First-principles data

When Ag₂LiSbSe₄ [I4̄2m] is calculated with PBEsol, the cell volume (Z = 2) is 422.3 Å³.
We ran r2SCAN on Cs₄IrO₆ [R3̄c] and found that its cell volume (hexagonal axes) is 1468 Å³, its number of atoms in the cell is 66 and its volume per atom is 22.24 Å³.
We ran MACE-MPA-0 (machine-learned potential) on beta-SrSi2 [I41/amd] and found that its cell volume is 272.3 Å³, its number of formula units Z is 4 and its volume per atom is 22.70 Å³.
We ran HSE03 on Ta3AlC [Cmcm] and found that its cell volume (20 atoms) is 294.8 Å³.
When MgCdZn₂O₄ [Amm2] is calculated with MACE-MPA-0 (machine-learned potential), the cell volume is 225.1 Å³ and the number of atoms in the cell is 16.
When CaPtZnGe₂ [I4̄m2] is calculated with r2SCAN, the cell volume is 185.7 Å³ and the number of formula units Z is 2.
When Sr₂PI [R3̄m] is calculated with r2SCAN, the cell volume (hexagonal axes, Z = 3) is 417.7 Å³.
We ran CHGNet 0.3.0 (machine-learned potential) on Sb₂B₃N₅ [R3m] and found that its cell volume (hexagonal axes) is 303.5 Å³ and its number of formula units Z is 3.
We ran r2SCAN on PbMgSe₂ [Cm] and found that its cell volume (32 atoms) is 799.5 Å³.
We ran PBE on ZrCrP [Pnma] and found that its cell volume (Z = 4) is 179.8 Å³.
We ran PET-OMat-S (machine-learned potential) on Fe2CoPd [Cmmm] and found that its cell volume is 203.6 Å³ and its number of atoms in the cell is 16.
When HfAlIr2 [Fm-3m] is calculated with OFR2, the cell volume is 247.4 Å³ and the number of formula units Z is 4.
When ScCo₂In [Pmma] is calculated with r2SCAN, the cell volume is 132.5 Å³ and the number of atoms in the cell is 8.
When SrAg₂Te₂ [P3̄m1] is calculated with r2SCANh, the cell volume (Z = 1) is 147.1 Å³.
When Ti₂TaNbC₄ [P4/mmm] is calculated with PBEsol, the cell volume is 83.85 Å³, the number of formula units Z is 1 and the volume per atom is 10.48 Å³.
We ran PBEsol on Mg3Pd3P4 [P-43m] and found that its cell volume (10 atoms) is 186.1 Å³.
When Ca₂Be₇N₆ [R3] is calculated with r2SCAN, the cell volume (hexagonal axes, Z = 3) is 392.9 Å³.
When Cu₂WO₄ [Fd3̄m] is calculated with PBEsol, the cell volume is 631.7 Å³, the number of atoms in the cell is 56 and the volume per atom is 11.28 Å³.
We ran HSE06+D3(BJ) on phosphorus [P2/m] and found that its cell volume is 72.07 Å³ and its number of atoms in the cell is 4.
When CaGa₂B₂O₇ [R32] is calculated with PBEsol, the cell volume (hexagonal axes, 36 atoms) is 494.2 Å³ and the volume per atom is 13.73 Å³.
When RbK₂ScV₂O₈ [P3̄m1] is calculated with r2SCAN, the cell volume (14 atoms) is 217.4 Å³.
When Cu₆GaSn [P6̄m2] is calculated with PBEsol, the cell volume (8 atoms) is 103.6 Å³.
We ran PBEsol on NaCl-type strontium oxide and found that its cell volume (8 atoms) is 134.1 Å³.
When K₂PdS₂ [Cmc2₁] is calculated with MS-B86bl, the cell volume (20 atoms) is 525.3 Å³ and the volume per atom is 26.27 Å³.
We ran r2SCAN on V₂RhIr [P4/mmm] and found that its cell volume is 54.12 Å³ and its number of atoms in the cell is 4.
We ran PBEsol on Ga2SiS [I-42d] (remark: doubtful: two programs disagree under PBEsol) and found that its cell volume (Z = 4) is 347.7 Å³.
We ran SCAN+rVV10 on RuAl₂ [Fm3̄m] and found that its cell volume is 193.3 Å³ and its number of atoms in the cell is 12.
When Ni₅Pt [P6̄2m] is calculated with r2SCAN, the cell volume is 68.82 Å³ and the number of atoms in the cell is 6.
When Cu3Te4Cl4 [Fddd] is calculated with optB86b-vdW, the cell volume (Z = 8) is 2229 Å³ and the volume per atom is 25.33 Å³.
We ran MACE-MPA-0 (machine-learned potential) on CeAsP [P4/nmm] and found that its cell volume (6 atoms) is 129.3 Å³ and its volume per atom is 21.54 Å³.
When NbIrNi4 [F-43m] is calculated with r2SCAN, the cell volume is 287.5 Å³ and the number of formula units Z is 4.
We ran CHGNet 0.3.0 (machine-learned potential) on WMoSn [I4/mmm] (remark: doubtful: it relaxed to a cell whose proportions differ from the given one's by over 8%) and found that its cell volume (Z = 4) is 237.3 Å³.